## HfV2H4 (I41/a)
r2SCAN results
energy above hull: 38 meV/atom
cohesive energy: 3.93 eV/atom
states at Fermi level: 0.44 per eV per atom
unenhanced Sommerfeld coefficient: 7.21 mJ/(mol K²)
density: 8.33 g/cm³
formation energy with spin-orbit coupling: -0.350 eV/atom